Computed values

Compound, Method, Remark, Result
"largely disordered Sc₃Nb electrode on a-ZrO₂, with 7 O/nm² at the interface", r²SCAN, a learned potential made the glass, workfunction of the detached gate metal 3.321 eV
crystalline NbAlN2 on amorphous HfO2, r²SCAN, a learned potential made the glass, workfunction of the detached gate metal 3.852 eV; work of separation W_sep without relaxation 3.293 J/m²
In₃Ti electrode on a-Al₂O₃, r²SCAN, a learned potential made the glass, workfunction of the detached gate metal 4.06 eV; work of separation W_sep without relaxation 0.603 J/m²
"crystalline Ta₃Ru electrode on a-HfO₂, with 4.5 O/nm² at the interface", r²SCAN, a learned potential made the glass, workfunction of the detached gate metal 5.056 eV; work of separation W_sep without relaxation 3.196 J/m²
"crystalline Ru electrode on a-ZrO₂, with 7 O/nm² at the interface", r²SCAN, a learned potential made the glass, workfunction of the detached gate metal 6.198 eV; work of separation W_sep without relaxation 1.839 J/m²
crystalline W3Al on amorphous HfSiO4, r²SCAN, a learned potential made the glass, workfunction of the detached gate metal 4.818 eV; work of separation W_sep without relaxation 1.722 J/m²
"crystalline Cu₃W electrode on a-ZrO₂, with 7 O/nm² at the interface", r²SCAN, a learned potential made the glass, workfunction of the detached gate metal 5.516 eV; work of separation W_sep without relaxation 3.125 J/m²